Computed values

Compound, Symmetry, Functional, Remark, Result
CaZnPtGe2, I-4m2, optB86b-vdW, -, unit cell volume (10 atoms) 186.8 Å³
Ni4SiGe3, Pm, PBEsol, -, conventional cell volume 102.5 Å³; number of formula units Z 1
AlGaAs2, Cm, PBEsol, -, volume of the conventional unit cell (8 atoms) 182.1 Å³
SrIrO3, Imma, r2SCAN, -, cell volume V 248.4 Å³; number of formula units Z 4
WPt3Zn2, P4/mmm, r2SCAN, -, cell volume 87.43 Å³; number of atoms in the cell 6
AlGa3P2Sb2, Cm, rev-vdW-DF2, -, volume of the conventional unit cell (16 atoms) 378.4 Å³
Pb6Se3TeS2, C2/m, HSE06, -, volume of the conventional unit cell 703.4 Å³; number of atoms in the cell 24
Rb2CaZn2S4, C2/m, SevenNet-0 (machine-learned potential), -, unit cell volume (18 atoms) 465.9 Å³
TbCu4Au, F-43m, PBE, -, volume of the unit cell 365.5 Å³; number of atoms in the cell 24
TiWCo4, Pmma, PET-OMat-S (machine-learned potential), -, cell volume 145.2 Å³; number of atoms in the cell 12; volume per atom 12.10 Å³
RuPdP, F-43m, r2SCAN, -, unit cell volume 171.7 Å³; number of formula units Z 4; volume per atom 14.31 Å³
Sn2Zr2S7Se, P3m1, r²SCAN+rVV10, -, unit cell volume 278.9 Å³; number of formula units Z 1
SnPb3O6, R3, PBEsol, -, unit cell volume (hexagonal axes) 538.9 Å³; number of formula units Z 3
kawazulite (Bi2Te2Se), -, PET-OMat-S+D3(BJ) (machine-learned potential), -, "cell volume (hexagonal axes, Z = 3) 474.2 Å³"
Ba2HgO3, Imm2, r2SCAN, -, conventional cell volume 237.7 Å³; number of atoms in the cell 12; volume per atom 19.81 Å³
Tl3SeO4F, I4/mcm, PBEsol, -, cell volume V 657.3 Å³; number of atoms in the cell 36; volume per atom 18.26 Å³
CH4N2O, Pnma, rVV10, doubtful: two programs disagree under rVV10, unit cell volume 253.6 Å³; number of formula units Z 4; volume per atom 7.925 Å³
Ba2PbI3F3, P4/nmm, r²SCAN+rVV10, -, unit-cell volume (Z = 2) 494.1 Å³
Zr2SiSb3, P-4m2, r²SCAN-L, -, cell volume V (Z = 1) 133.7 Å³; volume per atom 22.28 Å³
Cu2CdSnSeS3, Cm, r2SCAN, -, volume of the conventional unit cell 351.7 Å³; number of atoms in the cell 16; volume per atom 21.98 Å³
LaScO3, P3m1, PBE, -, cell volume 70.96 Å³; number of formula units Z 1; volume per atom 14.19 Å³
Hg3WN4, I-42m, PBEsol, -, unit cell volume 251.2 Å³; number of atoms in the cell 16
PbSiP2, P3m1, LDA, -, unit cell volume (4 atoms) 100.6 Å³
Cu2Al2S3O, Pm, PBEsol, -, unit-cell volume (8 atoms) 119.3 Å³